Computed values

Task: estimate the SCAN result for AlInN2O8 (C2, No. 5).
Answer: hole mass (harmonic mean over directions) 3.443 m_e

Q: What does revPBE give for w-boron nitride (+1.5% [11-20]/[0001] shear strain)?
A: The hole mass (harmonic mean over directions) is 0.696 m_e, the energy relative to the unstrained cell is 1.396 meV/atom and the shear stress is 4.991 GPa.

Q: What does WC give for zinc-blende SiGe (F-43m) (-1.5% biaxial strain in the (001) plane) (remark: doubtful: the gap is so narrow that the bands may be inverted)?
A: The hole mass (harmonic mean over directions) is 0.149 m_e.

Q: What does mBJ give for silicon carbide (SiC) (P3m1, No. 156) (pressurized to 5 GPa)?
A: The hole mass (harmonic mean over directions) is 0.581 m_e.
When SiC (phase not stated) at ambient pressure is measured, the hole mass is 1 m_e (mean value).

Task: estimate the DFT-PBE result for Mo4SeTe7 (P3m1, No. 156).
Answer: hole mass (harmonic mean over directions) 1.581 m_e

Task: estimate the DFT-PBEsol result for GaBAs2 (P-4m2, No. 115).
Answer: hole mass (harmonic mean over directions) 0.159 m_e, shear modulus (Hill average) 67.15 GPa, Young's modulus (Hill average) 163.6 GPa, elastic constant C11 193.1 GPa and elastic constant C12 29.19 GPa

Q: What does DFT (LDA) give for half-Heusler FeTaSb (F-43m, No. 216)?
A: The hole mass (harmonic mean over directions) is 0.904 m_e, the shear modulus (Hill average) is 101.1 GPa, the Young's modulus (Hill average) is 260.3 GPa, the elastic constant C11 is 376.3 GPa and the elastic constant C12 is 118.4 GPa.

Task: estimate the r²SCAN+D3(BJ) result for wurtzite aluminum nitride (P6_3mc, No. 186) (+3% uniaxial deformation along [1-100]).
Answer: hole mass (harmonic mean over directions) 0.683 m_e